- MoNi3 in Pmmn: DFT (r2SCAN) rms vibrational amplitude of Mo in the a direction at 298 K 0.058 angstrom, rms displacement of Mo along the b axis at 298 K 0.057 angstrom, Mo c-axis RMS displacement at 298 K 0.056 angstrom, rms vibrational amplitude of Ni in the a direction at 298 K 0.067 angstrom, rms displacement of Ni along the b axis at 298 K 0.063 angstrom, Ni c-axis RMS displacement at 298 K 0.063 angstrom
- CdZn3O4 in P3m1: DFT (r2SCAN) Cd c-axis RMS displacement at 298 K 0.122 angstrom, u_rms of Cd perpendicular to c at 298 K 0.117 angstrom, Zn c-axis RMS displacement at 298 K 0.100 angstrom, u_rms of Zn perpendicular to c at 298 K 0.093 angstrom, O c-axis RMS displacement at 298 K 0.102 angstrom, u_rms of O perpendicular to c at 298 K 0.098 angstrom
- bismuth scandate in P21/c: DFT (r2SCAN) rms vibrational amplitude of Bi in the a direction at 298 K 0.100 angstrom, rms displacement of Bi along the b axis at 298 K 0.080 angstrom, Bi c-axis RMS displacement at 298 K 0.076 angstrom, rms vibrational amplitude of Sc in the a direction at 298 K 0.077 angstrom, rms displacement of Sc along the b axis at 298 K 0.071 angstrom, Sc c-axis RMS displacement at 298 K 0.082 angstrom
- KSn(C2O4)F in P21/c: r2SCAN+rVV10 rms vibrational amplitude of K in the a direction at 298 K 0.151 angstrom, rms displacement of K along the b axis at 298 K 0.141 angstrom, K c-axis RMS displacement at 298 K 0.136 angstrom, rms vibrational amplitude of Sn in the a direction at 298 K 0.132 angstrom, rms displacement of Sn along the b axis at 298 K 0.118 angstrom, Sn c-axis RMS displacement at 298 K 0.151 angstrom
- K2PdP2 in Cmcm: r2SCAN+rVV10 rms vibrational amplitude of K in the a direction at 298 K 0.150 angstrom, rms displacement of K along the b axis at 298 K 0.164 angstrom, K c-axis RMS displacement at 298 K 0.157 angstrom, rms vibrational amplitude of Pd in the a direction at 298 K 0.142 angstrom, rms displacement of Pd along the b axis at 298 K 0.116 angstrom, Pd c-axis RMS displacement at 298 K 0.099 angstrom
- olivine-type lithium zinc bromide: DFT (r2SCAN) rms vibrational amplitude of Li in the a direction at 298 K 0.210 angstrom, rms displacement of Li along the b axis at 298 K 0.216 angstrom, Li c-axis RMS displacement at 298 K 0.203 angstrom, rms vibrational amplitude of Zn in the a direction at 298 K 0.154 angstrom, rms displacement of Zn along the b axis at 298 K 0.155 angstrom, Zn c-axis RMS displacement at 298 K 0.123 angstrom
- ruthenium(III) bromide in P63/mcm: r2SCAN+rVV10 Ru c-axis RMS displacement at 298 K 0.115 angstrom, u_rms of Ru perpendicular to c at 298 K 0.116 angstrom, Br c-axis RMS displacement at 298 K 0.125 angstrom, u_rms of Br perpendicular to c at 298 K 0.141 angstrom
- MnGaIrO6 in C2/c: r2SCAN+U rms vibrational amplitude of Ir in the a direction at 298 K 0.052 angstrom, rms displacement of Ir along the b axis at 298 K 0.047 angstrom, Ir c-axis RMS displacement at 298 K 0.061 angstrom, rms vibrational amplitude of O in the a direction at 298 K 0.071 angstrom, rms displacement of O along the b axis at 298 K 0.068 angstrom, O c-axis RMS displacement at 298 K 0.078 angstrom
- CuCoGeS4 in Imma: DFT (r2SCAN) rms vibrational amplitude of Cu in the a direction at 298 K 0.091 angstrom, rms displacement of Cu along the b axis at 298 K 0.093 angstrom, Cu c-axis RMS displacement at 298 K 0.091 angstrom, rms vibrational amplitude of Co in the a direction at 298 K 0.062 angstrom, rms displacement of Co along the b axis at 298 K 0.063 angstrom, Co c-axis RMS displacement at 298 K 0.060 angstrom
- K2FeF5 in Pnma: r2SCAN+U rms vibrational amplitude of K in the a direction at 298 K 0.145 angstrom, rms displacement of K along the b axis at 298 K 0.132 angstrom, K c-axis RMS displacement at 298 K 0.130 angstrom, rms vibrational amplitude of Fe in the a direction at 298 K 0.098 angstrom, rms displacement of Fe along the b axis at 298 K 0.088 angstrom, Fe c-axis RMS displacement at 298 K 0.092 angstrom
- BaCa4Co2N4 in P4/ncc: DFT (r2SCAN) Ba c-axis RMS displacement at 298 K 0.135 angstrom, u_rms of Ba perpendicular to c at 298 K 0.091 angstrom, Ca c-axis RMS displacement at 298 K 0.083 angstrom, u_rms of Ca perpendicular to c at 298 K 0.088 angstrom, Co c-axis RMS displacement at 298 K 0.075 angstrom, u_rms of Co perpendicular to c at 298 K 0.085 angstrom
- Zn4InGaO7 in P63/mmc: DFT (r2SCAN) O c-axis RMS displacement at 298 K 0.081 angstrom, u_rms of O perpendicular to c at 298 K 0.078 angstrom